[HSE06 hybrid DFT] SrPt3O4 [Pm-3n]: computed band gap with spin-orbit coupling = 0.00 eV
[HSE06 hybrid DFT] IrSbSTe (Te content 50%) [P2₁3, cubic], disordered solid solution: computed band gap with spin-orbit coupling = 1.61 eV, computed least direct gap = 2.00 eV, computed gap bowing = 0.50 eV, bowing with spin-orbit coupling = 0.40 eV